First-principles data

crystal & symmetry & functional & result \\
\hline
tetragonal FeNi$_{2}$Bi & #139 & r²SCAN+rVV10 & unit-cell volume (Z = 4) 258.2 Å³; volume per atom 16.14 Å³ \\
monoclinic AgPdBr$_{4}$ & #15 & r²SCAN+rVV10 & cell volume V (Z = 4) 619.0 Å³ \\
tetragonal calcium titanium oxide & #99 & DFT-PBE & volume of the unit cell (Z = 1) 63.71 Å³ \\
orthorhombic Y$_{3}$ZnAl & #63 & DFT (r2SCAN) & volume of the conventional unit cell 507.8 Å³; number of atoms in the cell 20 \\
orthorhombic LuAlTa$_{2}$O$_{8}$ & #65 & hybrid DFT (HSE06) & unit cell volume (Z = 2) 276.7 Å³ \\
rhombohedral In$_{3}$Ga$_{4}$P$_{6}$As & #160 & GFN1-xTB (tight binding) & cell volume (hexagonal axes) 1002 Å³; number of formula units Z 3 \\
rhombohedral Na$_{4}$Cr$_{3}$VO$_{8}$ & #166 & r²SCAN+U & unit cell volume (hexagonal axes) 492.0 Å³; number of formula units Z 3 \\
monoclinic ZnPt$_{2}$Si$_{2}$ & #12 & r²SCAN+rVV10 & volume of the unit cell 159.1 Å³; number of formula units Z 2 \\
rhombohedral AlGaZnO$_{4}$ & #160 & PBEsol+U & unit cell volume (hexagonal axes, 21 atoms) 217.4 Å³ \\
tetragonal Zr$_{3}$GeO$_{8}$ & #121 & DFT-PBEsol & unit cell volume 260.7 Å³; number of formula units Z 2 \\
tetragonal CuPt$_{3}$ & #123 & r²SCAN+SOC & unit cell volume 57.49 Å³; number of atoms in the cell 4 \\
orthorhombic Sr$_{6}$Mn$_{3}$SnO$_{14}$ & #38 & PBE+U & unit cell volume 633.6 Å³; number of atoms in the cell 48 \\
orthorhombic Sc$_{2}$MnCuGe$_{4}$ & #38 & DFT-PBEsol & cell volume V (Z = 2) 250.9 Å³ \\
Pd3Ni4 & Immm & DFT-PBEsol & volume of the unit cell (Z = 2) 172.3 Å³ \\
monoclinic NiCu$_{11}$Ge$_{4}$ & #11 & hybrid DFT (HSE06) & volume of the unit cell (32 atoms) 402.6 Å³ \\
orthorhombic Cu$_{2}$ZnPbS$_{2}$Se$_{2}$ & #42 & DFT (LDA) & conventional cell volume (Z = 4) 691.9 Å³ \\
orthorhombic In$_{3}$Ga$_{2}$As$_{3}$Sb$_{2}$ & #22 & DFT (r2SCAN) & conventional cell volume 1148 Å³; number of formula units Z 4; volume per atom 28.70 Å³ \\
orthorhombic CsV$_{2}$F$_{6}$ & #74 & r²SCAN+U & conventional cell volume (36 atoms) 578.5 Å³ \\
HfGeSiN4 & Pm & DFT-PBE & cell volume (Z = 2) 186.9 Å³ \\
monoclinic Ag$_{2}$Al$_{2}$SSe$_{3}$ & #5 & DFT-PBEsol & volume of the conventional unit cell 368.8 Å³; number of formula units Z 2; volume per atom 23.05 Å³ \\
Zn3PBi & Pmm2 & MACE-MPA-0 (machine-learned potential) & volume of the unit cell 113.5 Å³; number of formula units Z 1; volume per atom 22.70 Å³ \\
tetragonal SrRh$_{2}$SiAs & #107 & DFT-PBEsol & unit cell volume (10 atoms) 178.5 Å³; volume per atom 17.85 Å³ \\
tetragonal Cs$_{2}$ReI$_{2}$Br$_{4}$ & #139 & r²SCAN+rVV10 & unit cell volume 649.8 Å³; number of atoms in the cell 18 \\
cubic Fr$_{2}$AgAsCl$_{6}$ & #225 & MS-B86bl & volume of the conventional unit cell 1237 Å³; number of atoms in the cell 40 \\